crystal  symmetry  theory  result
ScTaCo2Sb2  Pmn2_1, No. 31  r2SCAN meta-GGA  Fröhlich coupling constant α for holes 0.448; binding energy of the hole polaron 17 meV; m_pol (holes) 1.2 m_0; ⟨ħω_LO⟩ 37 meV
Ba2Cd2(PO4)2(SeO3)  P2_1/c, No. 14  r2SCAN meta-GGA  magnetic moment 0.00 Bohr magnetons per atom